DFT results

[r2SCAN] Mg3B5C in Cmmm, #65: relative spread of the superconducting gap over the Fermi surface (r2SCAN, with any SOC correction) = 311 %, clean-limit London penetration depth (r2SCAN, with any spin-orbit correction) = 44 nm, ξ0 (clean limit, r2SCAN + any SOC correction) = 461 nm, λ⟨ω²⟩ (r2SCAN, with any SOC correction) = 2406 meV², ω_log (r2SCAN, with any SOC correction) = 67.3 meV
[MS-B86bl] Ti4AuHgC2 in P-6m2, #187: volume = 14.3 Å³/atom